rhombohedral MgMnAu₄Al₂ intermetallic (R3̄m) by r2SCAN => energy of formation -0.43 eV/atom
tetragonal ZnAl₂HfN₄ (zinc aluminum hafnium nitride) (I4̄2m) by PBEsol => volume 11.8 Å³/atom
BaNbSbO6 (P-31c), interstitial O by r²SCAN with HSE06 band edges => zero phonon line (hole capture at charge -2) 2.97 eV, relaxation energy (hole capture at charge -2) 1.39 eV, mean phonon energy (hole capture at charge -2) 43 meV, lower bound on the Huang Rhys factor (hole capture at charge -2) 32.3, classical barrier to nonradiative capture (hole capture at charge -2) 0.45 eV, emission peak if radiative (hole capture at charge -2) 1.58 eV
K5AuPoO2 (P4/mmm) by r²SCAN shifted to the HSE06 gap + SOC => computed onset above band gap 0.62 eV, onset of direct absorption at 10 per μm 3.26 eV, direct absorption at 589 nm 0.00 per μm, efficiency of an ideal solar cell 0.5 μm thick by direct absorption 7.8 %
rhombohedral CeMo₆Se₆S₂ (R3̄) by PBEsol => density 7.20 g/cm³
amorphous SnO2, interstitial O by HSE06 (remark: this method missed its lab check; a learned potential made the glass; only 3 of 6 sites gave a value) => standard deviation over sites of the vertical level above valence band (charge 0 to +1) 0.17 eV, standard deviation over sites of the vertical level above valence band (charge -2 to -1) 0.12 eV
Mg2RhIn2 (Ibam) by r2SCAN => permittivity at 633 nm (ε1) -10, permittivity at 633 nm (ε2) 17
monoclinic CaP₄O₁₁ (P2₁/c) by HSE06 => computed least direct gap 7.44 eV, computed band gap with spin-orbit coupling 7.42 eV